Rh2PdGa (I4/mmm)
functional: DFT-r2SCAN
mass per unit volume: 11.28 g/cc
nearest-neighbor distance averaged over all atoms: 2.675 angstrom
unit-cell edge length a: 3.946 angstrom
lattice parameter c: 7.225 angstrom
average nearest-neighbor distance at the 12-coordinate Ga site: 2.713 angstrom

PdGeSe3 (C2/m)
functional: r2SCAN+rVV10
remark: without LO-TO splitting
highest optical phonon frequency at Γ: 312 cm^-1